Computed values

Crystal & Symmetry & Case & Functional & Remark & Result \\
\hline
α-quartz GeO2 & P3121 & N on O's site next to N on O's site & DFT-HSE06 & the host may rearrange around N_O–N_O(+2) & ε(+2/+1) − E$_{v}$ 1.67 eV; E$_{c}$ − ε(+2/+1) 3.79 eV \\
rhombohedral CaCu$_{4}$P$_{2}$ & R$\bar{3}$m, rhombohedral & O$_{P}$, 1 out of 8 & MACE-MPA-0 (machine-learned potential) & - & energy of substitution -1.19 eV \\